1. intermetallic Na15Pb4 (I-43d): DFT (r2SCAN) total spin moment (SOC included) 0.00 μB per formula unit
2. barium rhodium antimonide Ba3Rh4Sb4 (Immm): r2SCAN+rVV10 total spin moment (SOC included) 0.44 μB per formula unit
3. Hf4Ni15Al (P4/mmm): DFT (r2SCAN) total spin moment (SOC included) 0.29 μB per formula unit
4. Li4Ba2InBi3 (P-4m2): r2SCAN+rVV10 total spin moment (SOC included) 0.90 μB per formula unit